DFT results

Crystal & Symmetry & Functional & Remark & net magnetic moment μ [μB/atom] \\
\hline
C4H2O3Cl2 & P-1, triclinic & r²SCAN+rVV10 & - & 0.00 \\
Cu2VO5 & C2/m, monoclinic & r²SCAN+U & the magnetic order is undecided & 0.12 \\
Fe4CuPd2Ni & P4/mmm, tetragonal & r2SCAN & - & 1.64 \\
Fe7SiO12 & Fdd2, orthorhombic & r²SCAN+U & the magnetic order is undecided & 0.20 \\
PuCuSbH & P3m1 & r2SCAN & - & 0.00 \\
Mn6Fe7 & R3m, rhombohedral & r2SCAN & - & 0.00 \\
Cs2VCl4F2 & C2/m & r²SCAN+U+rVV10 & - & 0.00 \\
MnIn(BF4)F2 & C2, monoclinic & r²SCAN+U & - & 0.56 \\